Calculated properties

indium disilicate [C2/m] was studied in py-sc-fermi, on r²SCAN's energies with HSE06's band edges, where its log10 of the electron carrier density n (cm⁻³) at 300 K equals 17.2, its E_C − E_F at 300 K equals 0.09 eV and its log10 of the dissolved donor concentration in cm⁻³ equals 17.5.